Simulation summary

At the PBEsol+DMFT level, N₃NbVZr (space group P6₃22) shows a largest local d moment surviving at long times in the paramagnet of 0.827 μB, a largest equal-time local magnetic moment of any d shell of 1.921 μB and a mass enhancement m*/m of 2.054. According to SevenNet-l3i5 (machine-learned potential), Se substituting for As in SC16 gallium arsenide (1 of 16 replaced) has an energy of substitution of -0.57 eV. According to DFT-r2SCAN, Er2CuAl3 (space group R-3m) has a shear elastic modulus of 61 GPa and a modulus of elasticity of 149 GPa. At the r2SCAN+D4 level, NPaTe (space group P4/nmm) shows a volume per atom of 22.0 Å³/atom. According to DFT-r2SCAN, Sc3MgRh (space group C2/m) has an electronic DOS at the Fermi energy of 0.66 per eV per atom. At the DFT-r2SCAN level, Ga₉Rh₄Y₁₁ (space group Cmmm) shows a partial DOS of Y 4d states at E_F per eV and Y atom of 0.56, a partial DOS of Rh 4d states at E_F per eV and Rh atom of 0.29, a partial DOS of Ga 4s states at E_F per eV and Ga atom of 0.024 and a partial DOS of Ga 4p states at E_F per eV and Ga atom of 0.34. At the a learned potential level, Si₀.₈₁La₀.₁₉O₁.₁₈₁N₀.₄₈₂ glass shows a mass per unit volume of 3.407 g/cm³, a number density (ρ_N) of 73.065 atoms/nm³ and a mean coordination of the cations of 4.553. According to DFT-r2SCAN, CCr₂LaSi₂ (space group P4/mmm) (+1% strain applied along the [001] axis) has a volume per atom of 14.6 Å³/atom. According to r2SCAN+rVV10, CaCl₆Sb (space group C2/m) has a volume per atom of 27.6 Å³/atom. At the r2SCAN + SOC level, Mg₄Se₃Te (space group R3m) shows a valence-band spin splitting of 0.00 meV and an energy separation of the spin-split conduction bands of 0.00 meV. At the r2SCAN+rVV10 level, difluorophenol (C₆H₄F₂O) (space group P2₁2₁2₁) shows an electron effective mass m_e* along the a direction of 2.0 m0 and a m_e*[010] of 5.3 m0. At the PET-MAD-S 1.6 (machine-learned potential) level, CdSe₅Sn₄(100) surface (space group I4/m) (4.7 Å slab) shows a specific surface energy of 0.33 J m⁻². According to r2SCAN+U, Ba₃CaNp₂O₉ (space group C2) has an energy above the hull (EAH) of 37 meV/atom and a theoretical density of 7.16 g/cm³. At the r2SCAN + SOC level, n-type carriers in BaCu₂F₂Se₂Sr (space group P4mm) shows a thermoelectric power (TEP) at 600 K with doping of 1e+18 per cubic centimetre of -494 μV/K, a thermoelectric power (TEP) at 600 K with doping of 1e+19 per cubic centimetre of -304 μV/K, a thermoelectric power (TEP) at 600 K with doping of 1e+20 per cubic centimetre of -151 μV/K and a thermoelectric power (TEP) at 600 K with doping of 1e+21 per cubic centimetre of -41 μV/K. According to HSE06 + SOC, n-type carriers in STeZn₂ (space group P4̄m2) has a peak relaxation-time-normalized power factor at 300 K of 1.7 ×10¹⁰ W/(m K² s), a peak relaxation-time-normalized power factor at 600 K of 4.6 ×10¹⁰ W/(m K² s) and a peak relaxation-time-normalized power factor at 900 K of 8.9 ×10¹⁰ W/(m K² s). According to r2SCAN+rVV10, Ag₃ISe (space group P2₁) has an energy above the hull (EAH) of 18 meV/atom, a cohesive energy per atom of 2.90 eV per atom, a theoretical density of 7.21 g/cm³ and a DFT+SOC formation energy of -0.157 eV per atom. According to r2SCAN+rVV10, AgAlGeSe4 (space group I-4) (at 300 K) has a phonon thermal conductivity along the a axis of 1.8 W/m·K, a κ_L,b of 1.8 W/m·K and a κ_L,c of 1.9 W/m·K. At the DFT-r2SCAN level, Al₃Cu₂HfIrZr₂ (space group Amm2) shows a volume-normalised absorption cross-section of a small spherical particle in water over 400–700 nm of 15 μm²/μm³ and a volume-normalised absorption cross-section of a small spherical particle in water over 700–1350 nm of 5.5 μm²/μm³. According to DFT-HSE06, Cs2Ru(NO)(C2O4)Cl3 (space group P-1) has a calculated smallest direct band-gap energy E_g,dir of 3.32 eV and a calculated band gap including spin-orbit coupling of 3.30 eV. At the DFT-HSE06 level, AgCdF₆In (space group P4₂nm) shows a calculated smallest direct band-gap energy E_g,dir of 3.14 eV and a calculated band gap including spin-orbit coupling of 2.93 eV. According to WC, CuN₂Na₅ (space group I4/mmm) has a volume per atom of 23.0 Å³/atom. At the r2SCAN+rVV10 level, FrS₂Y (space group P6₃/mmc) shows an electron effective mass for density of states calculations of 1.2 m0, a conduction band effective density of states N_c at 300 K of 3.1e+19 per cm³, an energy separation to the next conduction band of 0.32 eV, an effective hole mass of 1.1 m0, a hole DOS mass m_dh of 1.5 m0 and an effective DOS N_v (T = 300 K) of 4.6e+19 per cm³. According to r2SCAN + SOC, Sm4N2S3 (space group C2/m) has an intrinsic electrical conductivity in the most conductive direction divided by the relaxation time at 900 K of 0.00079 ×10¹⁸ per Ω m s, an undoped electrical conductivity over relaxation time along the second principal axis at 900 K of 0.00059 ×10¹⁸ per Ω m s and an electrical conductivity divided by relaxation time (undoped, third-best conducting axis, 900 K) of 0.00021 ×10¹⁸ per Ω m s. According to DFT-HSE06, Lu₃S₈Sc (space group P1) (using the YLu₃S₈ cell parameters) has a calculated E_g of 2.80 eV.